Computed values

| Formula | Symmetry | Theory | Lowest optical-branch frequency at the BZ center (negative for an imaginary mode) [cm-1] |
|---|---|---|---|
| MgLa₂ intermetallic | #63 | SevenNet-l3i5 (machine-learned potential) | 23.30 |